{"formula": "rhombohedral niobium(IV) telluride", "sg": "R3m", "xc": "optB88-vdW", "density of states within about 0.2 eV of the Fermi level [states/eV per atom]": 1.034, "mean Fermi velocity [10⁵ m/s]": 2.396}
{"formula": "Ba3TaAs3O", "sg": "Pnma", "case": "Ge on Ta's site", "xc": "r2SCAN+rVV10, against HSE06's band edges", "defect's acceptor level, above the valence-band top [eV]": 0.39, "defect's deepest level, from the nearer band edge [eV]": 0.39}
{"formula": "monoclinic ordered Ba0.25Sr0.75C2", "sg": "C2", "xc": "optB88-vdW", "mean electron mass [electron masses]": 0.55}
{"formula": "orthorhombic AuInGa2O6", "sg": "Cmmm", "xc": "r²SCAN", "volume [Å³ per atom]": 11}
{"formula": "spodiosite-type Ca2(PO4)Cl", "xc": "r²SCAN", "electrons per atom (filled shells, P 3p)": 1.0, "band centre from the valence band top (filled shells, P 3p) [eV]": -4.89, "electrons per atom (filled shells, O 2p)": 5.2, "band centre from the valence band top (filled shells, O 2p) [eV]": -2.54, "electrons per atom (filled shells, Cl 3p)": 5.8, "band centre from the valence band top (filled shells, Cl 3p) [eV]": -1.37}
{"formula": "tetragonal antimony(V) fluoride", "sg": "I4/m", "xc": "r2SCAN+rVV10", "mean Bader basin volume (Sb) [Å³]": 8.4, "mean Bader basin volume (F) [Å³]": 14.2}
{"formula": "triclinic HgIn6Te4", "sg": "P-1", "xc": "r2SCAN+rVV10", "elastic constant (C11) [GPa]": 61.5, "elastic constant (C12) [GPa]": 14.9, "elastic constant (C13) [GPa]": 28.9, "elastic constant (C22) [GPa]": 63.2, "elastic constant (C23) [GPa]": 26.5, "elastic constant (C33) [GPa]": 64.2}
{"formula": "cubic Mn3IrGe", "sg": "P2_13", "xc": "r²SCAN", "net moment [μB per atom]": 0.7}
{"formula": "orthorhombic La3Rh4Sn4", "sg": "Immm", "xc": "r²SCAN", "states at Fermi level with spin-orbit coupling [per eV per atom]": 0.42}
{"formula": "Fm-3m NaBr(100) on Fm-3m SnF3(100)", "xc": "r2SCAN+rVV10", "work of separation [J/m²]": 0.348, "shortest distance across [Å]": 2.19, "interface dipole [eV]": -0.387}
{"formula": "orthorhombic tantalum nickel sulfide", "sg": "Cmcm", "case": "p-type carriers", "xc": "HSE06 with spin–orbit coupling", "Seebeck coefficient at 300 K (doping 1e+18 per cm³) [μV/K]": 519, "Seebeck coefficient at 300 K (doping 1e+19 per cm³) [μV/K]": 323, "Seebeck coefficient at 300 K (doping 1e+20 per cm³) [μV/K]": 141}
{"formula": "Hf2CuGe", "sg": "P21/m", "xc": "r²SCAN", "interband ε2 (3 eV)": 9.0, "interband ε2 (5 eV)": 9.3}
{"formula": "Zn3PCl3", "sg": "Pm", "xc": "r²SCAN", "theoretical band gap [eV]": 2.1}
{"formula": "monoclinic Ca3F7", "sg": "C2/m", "xc": "r2SCAN with spin–orbit coupling", "magnetic anisotropy constant [MJ/m³]": 0.022, "magnetic anisotropy energy [meV per magnetic atom]": 0.018, "spin magnetisation [T]": 0.09}
{"formula": "cubic nickel", "sg": "Pm-3n", "xc": "HSE", "net moment [μB per atom]": 1.0, "experiment": "Ni (Fm-3m): saturation moment per atom 0.604 μB (extrapolated to 0 K)"}
{"formula": "Zn0.5Cd0.5Se/Cd0.9375Mg0.0625S0.3125Se0.6875 on InP(001)", "xc": "HSE06 with spin–orbit coupling", "electron barrier from the first layer into the second [eV]": -0.235, "hole barrier from the first layer into the second [eV]": 0.110, "theoretical first layer's gap [eV]": 1.75, "theoretical second layer's gap [eV]": 1.63}
{"formula": "(221) monoclinic Ti8C2N3 surface", "sg": "C2/m", "xc": "r²SCAN", "work function [eV]": 3.6}
{"formula": "Rb2Li2ThTe4", "sg": "C2/m", "xc": "r2SCAN+rVV10", "mean electron mass [electron masses]": 0.71}
{"formula": "BaCaMo2N2", "sg": "P-4m2", "xc": "DFT-LDA", "volume [Å³ per atom]": 18}
{"formula": "tetragonal CoAlGe", "sg": "P4/nmm", "xc": "SOGGA11", "energy of formation [eV per atom]": -0.4}
{"formula": "tetragonal ordered HgTe0.25S0.75", "sg": "I-42m", "xc": "HSE", "theoretical least direct gap [eV]": 0.19}
{"formula": "orthorhombic VRhAs", "sg": "Pnma", "xc": "r²SCAN", "distance to the next valence band of its spin [eV]": 0.24}
{"formula": "tetragonal Zn5Ga3", "sg": "P4/mmm", "xc": "r²SCAN", "volume [Å³ per atom]": 15}
{"formula": "tetragonal BaSrW2O8", "sg": "I-4m2", "xc": "HSE", "theoretical band gap [eV]": 6.1}
{"formula": "monoclinic La6Bi5Se", "sg": "C2/m", "xc": "r2SCAN+rVV10", "bulk modulus [GPa]": 56}
{"formula": "monoclinic Sr3RhGa3", "sg": "C2/m", "xc": "r²SCAN", "states at the Fermi level [per eV per atom]": 0.72}
{"formula": "TiAlN2", "sg": "I-42d", "case": "Ga substituting for Al, 1 in 8", "xc": "OFR2", "density of states within about 0.4 eV of the Fermi level [states/eV per atom]": 0.528}
{"formula": "(001) Ruddlesden–Popper Sr3Ti2O7 surface", "sg": "I4/mmm", "xc": "RPBE", "remark": "on (001), nearest to O and Sr", "barrier to splitting gaseous H2 in RPBE [eV]": 0.35, "transition-state energy for splitting H2 in RPBE [eV]": 0.35}
{"formula": "trigonal In3Al3As5Sb", "sg": "P3m1", "xc": "PET-MAD-S 1.6 (machine-learned potential)", "energy of formation [eV per atom]": -0.4}
{"formula": "SrAgScTe2Se", "sg": "Cmcm", "xc": "r2SCAN+rVV10 shifted to the HSE06 gap", "refractive index at long wavelengths": 2.93, "electronic permittivity": 8.58, "refractive index at 589 nm": 3.39, "birefringence at long wavelengths": 0.123, "birefringence at 589 nm": 0.064, "onset of direct absorption at 1 per μm [eV]": 1.63}
{"formula": "orthorhombic Y6Ir5", "sg": "Immm", "xc": "r²SCAN", "shear modulus [GPa]": 47.5, "Young's modulus [GPa]": 125, "Poisson ratio": 0.32, "density [g/cm³]": 10.5, "hydrostatic bulk modulus [GPa]": 117, "universal anisotropy index": 0.14}
{"formula": "Fm-3m ZrN(100)/I4_1/amd HfSiO4(110) interface", "xc": "r2SCAN+rVV10", "shortest distance across [Å]": 2.21, "interface dipole [eV]": -1.87}